formula	symmetry	system	experimental value	functional	result
Rb3U2PuS6	C2/m	-	-	r²SCAN+rVV10	spin polarization of the current 100 %
skutterudite cobalt triarsenide	Im-3	-	bulk modulus = 101 GPa (skutterudite)	revPBE	B_0 108 GPa
Sr2La2CuMnO8	C2/m	-	-	r²SCAN+U	electron DOS mass m_de 1.7 mₑ; effective conduction band density of states (300 K) 5.4e+19 cm^-3; energy offset of the next same-spin conduction band 0.16 eV; m_h* 1.5 mₑ; m_h* (DOS) 3.0 mₑ; valence band effective density of states N_v at 300 K 1.3e+20 cm^-3
AgRu2(P2O7)2	P-1	at 300 K	-	r²SCAN	wavenumber below which vibrational modes carry 90% of the heat current 291 1/cm